Crystal	Symmetry	Case	Method	Remark	Result	experiment
H2SeCl	P1, #1	at 8 GPa	DFT (LDA)	-	lowest optical phonon at the zone centre (negative if imaginary) 45.94 cm⁻¹	-
Zr3TaC4	Cmmm, #65	-	DFT-r2SCAN	-	permittivity at 633 nm (ε1) 9.8; permittivity at 633 nm (ε2) 10	-
Au2Ge2Bi	I4/mmm, #139	-	DFT-r2SCAN	-	mean Bader basin volume (Au) 22.6 Å³; mean Bader basin volume (Ge) 17.3 Å³; mean Bader basin volume (Bi) 26.7 Å³	-
Sb3O2S3	I4/mmm, #139	-	r²SCAN+rVV10	-	wavelength (dip in reflectance) 470 nm; reflectance (dip in reflectance) 32 %	-
Ba2RhGa3	P63/mmc	-	DFT-r2SCAN	-	bulk modulus 43 GPa	-
Sc2ZrAu2	P4/mbm, #127	-	DFT-r2SCAN	-	states at Fermi level with spin-orbit coupling 0.83 per eV per atom	-
SrPd2GeSb	P4/nmm, #129	-	DFT-r2SCAN	-	bulk modulus 88 GPa	-
AgSe	C2/c, #15	-	DFT-HSE06	-	theoretical band gap 0.0 eV	-
Sc3VO6	Ia-3, #206	ion: H, by: interstitial, directions: 1	a learned potential (on structures that it relaxed and DFT didn't)	-	migration barrier for interstitial H along the easiest path, by a learned potential 0.932 eV	-
Zr3B2	P4/mbm, #127	-	DFT (LDA)	doubtful: it includes the strain energy of another functional's geometry	formation energy -0.5 eV per atom	-
Sr2GaNbO6	I4/m, #87	(1 0 1) surface, terminated by half a plane of Ga over O	DFT-r2SCAN	-	surface energy 1.5 J/m²	-
rhombohedral cadmium metastannate	-	at 300 K	DFT-r2SCAN	-	lattice thermal conductivity (a) 9.4 W/(m K); lattice thermal conductivity (b) 9.4 W/(m K); lattice thermal conductivity (c) 6.4 W/(m K)	-
CaZnF4	I41/a, #88	Al-for-Zn substitution (AlZn)	r²SCAN with HSE06 band edges	-	zero phonon line (hole capture at charge 0) 6.59 eV; relaxation energy (hole capture at charge 0) 2.33 eV; mean phonon energy (hole capture at charge 0) 42 meV; lower bound on the Huang Rhys factor (hole capture at charge 0) 55.3; classical barrier to nonradiative capture (hole capture at charge 0) 1.95 eV; emission peak if radiative (hole capture at charge 0) 4.26 eV	-
La10Se19	P42/n, #86	-	DFT-HSE06	-	theoretical least direct gap 1.17 eV; theoretical band gap with spin-orbit coupling 1.04 eV	-
cotunnite-type titanium dioxide	-	-	DD-RSH-CAM	-	theoretical band gap 3.5 eV	TiO2 (phase not stated): band gap = 3.03 eV (300 K)
Zr2CuAs4	P-4m2, #115	-	DFT-r2SCAN	-	lattice constant a 3.766 Å; lattice constant c 9.146 Å; density 6.987 g/cm³; mean distance to the nearest neighbour 2.594 Å	-
Cs2AcLaSeS3	Pm, #6	-	BLYP	-	formation energy -2.0 eV per atom	-
cesium neptunate	I4/mmm, #139	-	DFT-HSE06	-	theoretical least direct gap 3.32 eV; theoretical band gap with spin-orbit coupling 2.79 eV	-
Rb3PuBr6	P21/c, #14	-	r²SCAN+rVV10	-	nearest neighbours (Pu–Br) 2.86 Å; nearest neighbours (Rb–Br) 3.31 Å	-
γ-Ge3N4	Fd-3m	Ge vacancy, site 16d at 0.5 0.5 0.5	DFT-HSE06	-	transition level above valence band (+4/+3) 0.47 eV; transition level below conduction band (+4/+3) 2.97 eV; transition level above valence band (+3/+2) 0.91 eV; transition level below conduction band (+3/+2) 2.53 eV; transition level above valence band (+2/+1) 1.10 eV; transition level below conduction band (+2/+1) 2.34 eV	-
zinc tin nitride	P-4m2, #115	temperature: 300	DFT-HSE06	-	lattice thermal conductivity in its best direction at 300 K by the Boltzmann equation in HSE06 65.64 W/(m K); mean lattice thermal conductivity with one isotope of each element at 300 K by the Boltzmann equation in HSE06 73.52 W/(m K); share of the heat-carrying phonons' scattering that is by four-phonon collisions at 300 K by the Boltzmann equation in HSE06 4.9 %; free path beyond which half of the heat is carried at 300 K by the Boltzmann equation in HSE06 144.3 nm; lattice thermal conductivity along a at 300 K by the Boltzmann equation in HSE06 65.64 W/(m K); lattice thermal conductivity along b at 300 K by the Boltzmann equation in HSE06 65.64 W/(m K)	-
Na2UPuBr8	P2/m, #10	-	r²SCAN+U	-	formation energy -1.8 eV per atom	-
CuNbO3	C2/m, #12	N-for-O substitution (NO), site 4i at 0.13 0 0.44, in the growth that favours it most	r²SCAN with HSE06 band edges	further charges may be stable	formation energy with Fermi level at valence band top (charge 0) 3.67 eV; formation energy with Fermi level at valence band top (charge -1) 4.16 eV	-
NaAgPdF6	P-31c, #163	-	DFT-r2SCAN	-	energy above hull 6 meV/atom; cohesive energy 3.32 eV/atom; density 4.59 g/cm³	-
Rb2Na2ZrS3Se	P1	-	MACE-MPA-0 (machine-learned potential)	-	formation energy -1.3 eV per atom	-
Co4In3Ge	P4/mmm, #123	at 10 GPa	DFT-PBEsol	-	volume 13 Å³ per atom	-
Y4TiRh5	P4/mmm, #123	-	DFT-r2SCAN	-	nearest neighbours (Ti–Rh) 2.72 Å; nearest neighbours (Y–Rh) 2.91 Å	-
Y6PuO12	R-3	-	DFT-r2SCAN	-	electron mass (in the ab plane) 44 m_e; electron mass (along c) 48 m_e	-
carbon dioxide	Pbcn, #60	at 6 GPa	TASK	doubtful	mean electron effective mass 2.39 electron masses	-
orthorhombic LaInO3	Pnma	-	DFT-r2SCAN	-	hole mass (along a) 0.73 m_e; hole mass (along c) 1.5 m_e; hole mass (along b) 6.0 m_e	-
Gd2Pd6In	P-3m1, #164	+1.5% uniaxial strain along [0001]	DFT-HSE06	-	spin polarisation near the Fermi level 2.54 %; largest spin moment on one atom 7.097 μB; energy relative to the unstrained cell 0.954 meV/atom; uniaxial stress, positive in tension 1.028 GPa	-
MgPd6P	R-3, #148	-	DFT-r2SCAN	-	interband ε2 (0.5 eV) 50; interband ε2 (0.75 eV) 25; interband ε2 (1 eV) 17; interband ε2 (1.25 eV) 19; interband ε2 (1.5 eV) 19; interband ε2 (2 eV) 15	-